DFT results

Q: What does DFT-PBEsol give for Co1 Ru3 Ta1 Ti3 (space group P4mm)?
A: The bulk elastic modulus is 224 GPa.

Task: estimate the r2SCAN+rVV10 result for rhombohedral boron nitride (under an applied pressure of 1.5 GPa).
Answer: a-axis length 2.497 Å, c lattice constant 9.444 Å, density 2.424 g/cc, mean nearest-neighbor separation 1.442 Å, shortest B–neighbor distance in the first coordination shell 1.442 Å and d_max from B to its first coordination shell 1.442 Å
Experimentally, BN (r-BN, R3m) at ambient pressure has a = 2.504, c = 10 Å (298 K, X-ray structural analysis). Experimentally, BN (rhombohedral, R3m) at ambient pressure has a density of 2.25 g/cm³.

Task: estimate the DFT-HSE06 result for the point defect V_N in Be1 N4 Si2 Zn1 (space group I4̄) (remark: further charges may be stable).
Answer: (+3/+1) transition level above the valence band 0.60 eV, (+3/+1) transition level below the conduction band 4.18 eV, (+1/0) donor level above the valence band 3.69 eV, (+1/0) donor level below the conduction band 1.10 eV, (0/-1) acceptor level above the valence band 4.35 eV and (0/-1) acceptor level below the conduction band 0.43 eV

Task: estimate the r2SCAN+rVV10 with HSE06 band edges result for the point defect V_Te in Al1 Cd1 Sb1 Te1 (space group R3m) (under the most favorable growth conditions for the defect) (remark: further charges may be stable).
Answer: E_f(q = +2, EF = E_VBM) 0.99 eV, E_f(q = +1, EF = E_VBM) 1.73 eV, E_f(q = 0, EF = E_VBM) 1.44 eV, E_f(q = -1, EF = E_VBM) 2.78 eV, E_f(q = -2, EF = E_VBM) 4.06 eV and E_f(q = -3, EF = E_VBM) 6.44 eV

Task: estimate the DFT-HSE06 result for chalcopyrite zinc germanium phosphide (space group I4̄2d).
Answer: theoretical bandgap energy 1.94 eV
In the lab, it shows a band gap of 2.2 eV (chalcopyrite, 298 K).

Task: estimate the r2SCAN+rVV10 result for the SrF₂(110)/InP(110) interface.
Answer: interfacial work of separation 0.76 J/m^2, minimum atom–atom distance between film and substrate 2.24 Å and interfacial dipole energy -2.03 eV

Task: estimate the DFT-r2SCAN result for Al1 Lu3 O6 (space group Cmc2₁) (remark: signs depend on the cell's orientation).
Answer: electronic EO coefficient r33^el 0.25 pm/V, electronic EO coefficient r23^el -0.08 pm/V, electronic EO coefficient r51^el -0.17 pm/V, electronic EO coefficient r13^el -0.17 pm/V and electronic EO coefficient r42^el -0.08 pm/V

Q: What does DFT-r2SCAN give for β-tungsten ((110) in-plane biaxial strain of -1.2%)?
A: The lowest zone-center optical phonon frequency (negative if imaginary) is 101.5 cm-1.

Task: estimate the DFT-r2SCAN result for As2 Bi1 Pd4 (space group P4₂/mnm).
Answer: E_form -0.25 eV atom⁻¹

Q: What does DFT-r2SCAN give for Eu3 O7 Ru1 (space group Cmcm)?
A: The elastic stiffness C11 is 280 GPa, the elastic stiffness C12 is 105 GPa, the elastic stiffness C13 is 115 GPa, the elastic stiffness C22 is 183 GPa, the elastic stiffness C23 is 53.0 GPa and the elastic stiffness C33 is 265 GPa.

Q: What does r2SCAN+rVV10 give for As1 Bi2 S2 (space group C2/m)?
A: The volume per atom is 25.7 Å³/atom.

Q: What does DFT-r2SCAN give for Al1 Ta2 (space group P6₃/mmc)?
A: The lowest zone-center optical phonon frequency (negative if imaginary) is 33.31 cm-1.

Q: What does DFT-r2SCAN give for Au2 In1 Ti2 (space group P4/mbm)?
A: The R at λ = 450 nm is 53 %, the R at λ = 550 nm is 57 %, the R at λ = 633 nm is 56 % and the R at λ = 650 nm is 56 %.

Task: estimate the r2SCAN + SOC result for P6 Pt4 Sr1 (space group C2/c) (remark: The undoped crystal's own electrons and holes change the coefficient by 10 μV/K or more up to 10¹⁸ per cm³ at 600 K and up to 10¹⁹ at 900 K, and the second set's often at heavier doping and lower temperature too. Those values, of which some even have their sign reversed, hang on the gap, and on giving electrons and holes the same relaxation time. r2SCAN usually makes a gap too narrow. HSE06 gives these bands a gap of 0.84 eV).
Answer: undoped Seebeck coefficient along the third-best conducting direction at 300 K 81 uV/K, undoped Seebeck coefficient along the third-best conducting direction at 600 K 30 uV/K and undoped Seebeck coefficient along the third-best conducting direction at 900 K -10 uV/K

Q: What does DFT-r2SCAN give for the point defect Re_Zn (site 2 of 2) in 4H-zinc sulfide (space group P6₃mc) (site fraction 1/16)?
A: The net spin magnetisation per cell is 0.942 Bohr magnetons and the maximum site-projected spin moment is 0.434 Bohr magnetons.

Q: What does DFT (LDA) give for Ag1 Ti2 (space group I4/mmm) (uniaxially strained by -2% along [100])?
A: The density of electronic states g(E) within roughly 0.2 eV on either side of the Fermi level is 0.852 states/eV per atom, the average band velocity magnitude at EF is 3.130 10⁵ m/s, the strain energy Es is 2.774 meV atom⁻¹ and the uniaxial stress (tension positive) is -2.441 GPa.

Task: estimate the r2SCAN + SOC result for Bi3O3(PO4) (space group C2/m).
Answer: VB spin splitting 0.00 meV, spin-splitting coefficient αVB 0.00 eV Å, magnitude of the conduction-band spin splitting 0.00 meV and conduction band spin splitting parameter αc 0.00 eV Å

Q: What does r2SCAN+rVV10 give for Rb2Pd3ThS6 (space group Fmmm)?
A: The formation energy relative to the convex hull is 0.0 meV atom⁻¹, the cohesive energy per atom is 4.55 eV atom⁻¹, the density is 5.03 g/cc and the DFT+SOC formation energy is -1.230 eV atom⁻¹.

Task: estimate the DFT-r2SCAN result for the (101) surface of Tl2Au4S3 (space group Pmmn).
Answer: γ_surf 0.29 J/m^2

Q: What does r2SCAN+rVV10 shifted to the HSE06 gap give for C₆H₁₆In₂N₂Se₅ (space group C2/c)?
A: The refractive index in the long-wavelength limit is 2.04, the ε_inf is 4.15, the index of refraction n for 589 nm light is 2.12, the birefringence Δn at long wavelengths is 0.145, the birefringence at 589 nm is 0.164 and the Abbe's number is 15.

Task: estimate the DFT-r2SCAN result for Ca1 Ge1 In1 (space group P3m1) (fixed BaInGe cell).
Answer: theoretical bandgap energy 0.00 eV

Task: estimate the PET-OMat-S (machine-learned potential) result for RbLaIn2Cl6 (space group R3) (-0.8% biaxial strain in the (10-10) plane).
Answer: volume per atom 37.7 Å³/atom

Task: estimate the r2SCAN + SOC result for conduction-band electrons in cryolite-type sodium aluminum hexahydride.
Answer: thermoelectric power at 600 K and a carrier density of 1e+18 cm⁻³ -479 uV/K, thermoelectric power at 600 K and a carrier density of 1e+19 cm⁻³ -284 uV/K and thermoelectric power at 600 K and a carrier density of 1e+20 cm⁻³ -116 uV/K

Q: What does r2SCAN+rVV10 give for BaYBr4 (space group C2/c)?
A: The interband ε2 at 3 eV is 0.30 and the interband ε2 at 5 eV is 0.08.

Q: What does BEEF-vdW give for As1 Be2 P1 Ra1 (space group Cmcm)?
A: The volume per atom is 19.9 Å³/atom.

Q: What does PET-OMat-S (machine-learned potential) give for C4 Mo2 Ta1 W1 (space group Pmm2)?
A: The lowest zone-center optical phonon frequency (negative if imaginary) is 161.3 cm-1.

Task: estimate the DFT-r2SCAN result for Ba2Pt4GaSn3 (space group P-4m2).
Answer: R at λ = 450 nm 43 %, R at λ = 550 nm 62 %, R at λ = 633 nm 66 % and R at λ = 650 nm 66 %

Q: What does DFT-r2SCAN give for Mg4HfAg5 (space group P4/mmm)?
A: The bulk elastic modulus is 79 GPa.

Q: What does DFT-r2SCAN give for LiO₃ (lithium ozonide) (space group Imm2)?
A: The excess energy of the non-polar reference phase over the polar crystal is 693 meV atom⁻¹.

Q: What does DFT-PBEsol give for Cl1 Cu2 H1 Ir1 La4 Si3 (space group R3m)?
A: The density is 6.87 g/cc, the decomposition energy ΔEd (compound minus competing phases) is -7 meV atom⁻¹ and the D(EF) is 0.52 per eV per atom.

Task: estimate the DFT-r2SCAN result for Zr4Ir12B15 (space group P-1).
Answer: E_form -0.59 eV atom⁻¹

Q: What does r2SCAN+rVV10 with HSE06 band edges give for a SrSe(100)/AlSb(100) junction?
A: The valence band step from AlSb to SrSe is -1.79 eV and the conduction band step from AlSb to SrSe is -0.402 eV.